Calculated properties

At the DFT (r2SCAN) level, a-Ge22Sb18Se60 (remark: a learned potential made the glass) shows a static dielectric constant of 16.299.

According to DFT (PBEsol), TlMgScCl6 (P312, no. 149) has a lowest optical phonon at the zone centre (negative if imaginary) of 38.06 cm⁻¹, a mean electronic relative permittivity of 3.323, a long-wavelength refractive index (mean over directions) of 1.823 and a birefringence (extraordinary less ordinary index) of -0.004.

At the r2SCAN+rVV10 level, K3Ga3As4 (Pnna, no. 52) shows a band centre from the valence band top (filled shells, As 4s) of -9.94 eV, an electrons per atom (filled shells, As 4p) of 4.0 and a band centre from the valence band top (filled shells, As 4p) of -1.97 eV.

At the r2SCAN+rVV10 level, Rb2BeGeBr6 (R3, no. 146) shows an energy above hull of 49 meV/atom, a cohesive energy of 3.16 eV/atom and a density of 3.63 g/cm³.